Simulation summary

orthorhombic BaCa2Au3 [Cmmm] by DFT (r2SCAN) => ΔH_f -0.76 eV/atom
orthorhombic Mg2GeO4 [Cmc2_1] by r2SCAN0 => ΔH_f -2.49 eV/atom
trigonal WZrS2Se2 [P3m1] by r2SCAN+D3(BJ) => ΔH_f -1.07 eV/atom
hexagonal NaMg4Os2H13 [P6_3/mmc] by DFT (r2SCAN) => ΔH_f -0.40 eV/atom
rhombohedral Ca2YAg2Al7 [R-3m] by DFT (r2SCAN) => ΔH_f -0.36 eV/atom
Mg6TeS5 [Pm] by vdW-DF-cx => ΔH_f -1.42 eV/atom
tetragonal KMgSb [P4/nmm] by mBEEF => ΔH_f -0.67 eV/atom
orthorhombic TiWSi4 [F222] by DFT (r2SCAN) => ΔH_f -0.40 eV/atom